Calculated properties

Compound, Space group, System, Functional, Mixing enthalpy ΔH_mix [meV/atom], Regular-solution coefficient of the mixing energy [eV per shared site], Calculated density [g/cm³], Excess volume over the linear Vegard interpolation between end members [%]
VxLa1−xPd3 (x = 0.5), No. 221, randomly mixed alloy, r²SCAN, 34.0, 0.544, 10.35, 0.8